According to r2SCAN, La₂MgGeO₆ [R3̄, #148] has a cell volume (hexagonal axes, Z = 3) of 352.2 Å³ and a volume per atom of 11.74 Å³.

At the r²SCAN+rVV10 level, Os₃Te₂Se₄ [Pbca, #61] shows a cell volume (Z = 4) of 691.9 Å³ and a volume per atom of 19.22 Å³.

According to r2SCAN, SrTiO₂(TeO₃) [P1̄, #2] has a cell volume (16 atoms) of 262.7 Å³.

At the PBEsol level, RuNiAl2 [P4/mmm] shows a cell volume (Z = 1) of 50.32 Å³.

According to PBE, Sr2HfZrO6 [P4/mbm] has a cell volume of 282.2 Å³, a number of formula units Z of 2 and a volume per atom of 14.11 Å³.

According to PBEsol, SrAg₅ [P6/mmm, #191] has a cell volume of 125.1 Å³ and a number of formula units Z of 1.

According to r²SCAN+rVV10, C₅H₇Cl₂N₅ [Pnma, #62] has a cell volume of 797.2 Å³, a number of formula units Z of 4 and a volume per atom of 10.49 Å³.

According to PET-OMat-S (machine-learned potential), In₃Al₃N₂As₄ [P3m1, #156] has a cell volume of 259.8 Å³ and a number of formula units Z of 1.

At the PET-OMat-S (machine-learned potential) level, 4H-copper shows a cell volume of 47.18 Å³ and a number of atoms in the cell of 4.

At the PBE level, wurtzite indium monoarsenide shows a cell volume (Z = 2) of 117.9 Å³.

According to B3LYP, paraelectric antimony sulphoiodide [Pnma, #62] (remark: it relaxed far from the starting structure) has a cell volume (Z = 4) of 503.4 Å³ and a volume per atom of 41.95 Å³.

At the EAM (force field) level, Mo₃W₃Pt₂ [R32, #155] shows a cell volume (hexagonal axes) of 392.3 Å³, a number of formula units Z of 3 and a volume per atom of 16.34 Å³.

According to r2SCAN, BaTaIrO6 [P312] has a cell volume (9 atoms) of 140.6 Å³.

At the r2SCAN level, Au₂SbCuIn₂ [P4̄m2, #115] shows a cell volume of 134.6 Å³ and a number of formula units Z of 1.

According to r²SCAN+rVV10, C3H3N3S3 [P-1] has a cell volume (24 atoms) of 318.0 Å³ and a volume per atom of 13.25 Å³.

At the PBEsol level, magnesium metastannate [R3m, #160] shows a cell volume (hexagonal axes) of 176.5 Å³, a number of formula units Z of 3 and a volume per atom of 11.77 Å³.

At the PBEsol level, ordered GaSb₀.₅As₀.₅ [Cmmm, #65] shows a cell volume of 435.1 Å³ and a number of atoms in the cell of 16.

According to LDA, AlBN₂ [R32, #155] has a cell volume (hexagonal axes) of 367.8 Å³ and a number of atoms in the cell of 36.

According to vdW-DF, metallic silver has a cell volume of 77.55 Å³ and a number of atoms in the cell of 4.

At the PET-OMat-S (machine-learned potential) level, GaGeSi₆ [R3, #146] shows a cell volume (hexagonal axes, 24 atoms) of 458.1 Å³.

At the PBE level, MnSnSb₂O₈ [C2/m, #12] shows a cell volume (24 atoms) of 351.6 Å³.

At the MACE-MPA-0 (machine-learned potential) level, NiAs-type nickel monoantimonide shows a cell volume (4 atoms) of 71.00 Å³.

According to PBEsol, In3Au [Fm-3m] has a cell volume of 365.7 Å³, a number of formula units Z of 4 and a volume per atom of 22.86 Å³.

At the r²SCAN+rVV10 level, thallous bromide [P2₁2₁2₁, #19] shows a cell volume (16 atoms) of 525.4 Å³.

According to PBEsol, MgZn₃S₃Se [R3m, #160] has a cell volume (hexagonal axes, 24 atoms) of 498.9 Å³.

According to r²SCAN+rVV10, RbHgI₃ [P2₁/c, #14] has a cell volume of 851.2 Å³ and a number of formula units Z of 4.

At the r2SCAN level, Re₃B [Cmcm, #63] shows a cell volume (Z = 4) of 197.5 Å³.

According to r2SCAN, Ti₃VAl₂N₂ [P3m1, #156] has a cell volume (8 atoms) of 101.5 Å³.

At the r²SCAN+U level, LiFe₃O₄ [C2/m, #12] shows a cell volume of 156.2 Å³, a number of formula units Z of 2 and a volume per atom of 9.760 Å³.

According to EAM (force field), CuAl₅ [Pmmm, #47] has a cell volume of 95.42 Å³ and a number of atoms in the cell of 6.

According to optB88-vdW, CuPt-ordered InGaAs2 [R3m] has a cell volume (hexagonal axes) of 325.9 Å³ and a number of atoms in the cell of 12.

At the r2SCAN level, Sc₂AlSi₂ [P4/mbm, #127] shows a cell volume (Z = 2) of 173.3 Å³ and a volume per atom of 17.33 Å³.